At the LDA level, rhombohedral Cr3N2 in #166 shows a unit cell volume (hexagonal axes, 15 atoms) of 125.6 Å³ and a volume per atom of 8.372 Å³.
At the PBEsol level, rhombohedral Mg5In in #155 shows a unit cell volume (hexagonal axes) of 402.1 Å³ and a number of formula units Z of 3.
At the TM level, orthorhombic TaPt2 in #71 shows a unit cell volume (6 atoms) of 93.73 Å³.
At the SevenNet-l3i5 (machine-learned potential) level, hexagonal close-packed sodium shows a unit cell volume of 73.82 Å³ and a number of atoms in the cell of 2.
According to LAK, rock-salt zirconium mononitride has a unit cell volume of 99.16 Å³ and a number of formula units Z of 4.
At the r2SCAN level, Li2PdSn in F-43m shows a unit cell volume of 254.2 Å³, a number of atoms in the cell of 16 and a volume per atom of 15.89 Å³.
According to PET-MAD-S 1.6 (machine-learned potential), GaYN2 in Cm has a unit cell volume of 223.7 Å³, a number of atoms in the cell of 16 and a volume per atom of 13.98 Å³.
According to rVV10, monoclinic C10H4I2N4S4 in #14 has a unit cell volume of 770.8 Å³ and a number of atoms in the cell of 48.
At the LDA level, tetragonal Ba2Ca3Bi2O2 in #115 shows a unit cell volume (Z = 1) of 242.0 Å³.
According to PBEsol, TaW4MoP6 in P3m1 has a unit cell volume (12 atoms) of 191.4 Å³.
According to LAK, hexagonal KZnP in #187 has a unit cell volume of 74.19 Å³, a number of atoms in the cell of 3 and a volume per atom of 24.73 Å³.
According to r2SCANh, monoclinic Y8SnTa3O21 in #5 has a unit cell volume of 1750 Å³ and a number of atoms in the cell of 132.
At the PBEsol level, monoclinic Be2Hg4Te5Se in #8 shows a unit cell volume of 683.3 Å³ and a number of formula units Z of 2.
According to r2SCAN+rVV10, trigonal magnesium hydroxyfluoride in #164 has a unit cell volume of 73.36 Å³ and a number of formula units Z of 2.
According to r2SCAN, triclinic CuNi3O6 in #1 has a unit cell volume (Z = 1) of 102.2 Å³.
At the PET-OMat-S (machine-learned potential) level, GeSiN2O in Cm shows a unit cell volume of 261.2 Å³, a number of atoms in the cell of 20 and a volume per atom of 13.06 Å³.
According to TM, rhombohedral Mo3Nb3Pt2 in #155 has a unit cell volume (hexagonal axes) of 389.7 Å³, a number of atoms in the cell of 24 and a volume per atom of 16.24 Å³.
According to OFR2, cubic NiZnAs in #216 has a unit cell volume (Z = 4) of 176.1 Å³.
At the HSE06+D3 level, triclinic Hg2I4BrCl in #1 shows a unit cell volume of 330.1 Å³ and a number of atoms in the cell of 8.
At the HSE06 level, ZnP2 in Pna21 shows a unit cell volume of 239.1 Å³ and a number of atoms in the cell of 12.
According to mBEEF, hexagonal Ni3In (remark: doubtful) has a unit cell volume (8 atoms) of 101.2 Å³ and a volume per atom of 12.66 Å³.
According to PBEsol, zircon (ZrSiO4) has a unit cell volume (Z = 4) of 262.2 Å³.
According to PBEsol, rhombohedral CdZn4Se2Te3 in #160 has a unit cell volume (hexagonal axes) of 803.0 Å³, a number of atoms in the cell of 30 and a volume per atom of 26.77 Å³.
At the PBEsol level, orthorhombic Mg7HgO8 in #65 shows a unit cell volume of 323.8 Å³ and a number of formula units Z of 2.
According to r2SCAN+rVV10, monoclinic LaTh3C4 in #8 has a unit cell volume of 332.5 Å³ and a number of atoms in the cell of 16.
At the r2SCAN+rVV10 level, tetragonal Ba2RhZnN in #123 shows a unit cell volume of 124.2 Å³ and a number of atoms in the cell of 5.
At the rSCAN level, tetragonal ZrAuAg2 in #139 shows a unit cell volume of 145.7 Å³ and a number of formula units Z of 2.
At the OFR2 level, tetragonal ScAu3Al2 in #123 shows a unit cell volume of 101.2 Å³, a number of formula units Z of 1 and a volume per atom of 16.87 Å³.
According to r2SCAN, InAl3P3Sb in P3m1 has a unit cell volume of 191.0 Å³, a number of atoms in the cell of 8 and a volume per atom of 23.88 Å³.
According to r2SCAN, rhombohedral Hf3Zr3PtPd in #146 has a unit cell volume (hexagonal axes, Z = 3) of 479.2 Å³.
According to PBE, Na4Cl3Br in I4/mmm has a unit cell volume of 385.5 Å³ and a number of formula units Z of 2.
According to r2SCAN+rVV10, BaSr3N2Cl2 in R3m has a unit cell volume (hexagonal axes) of 569.5 Å³ and a number of formula units Z of 3.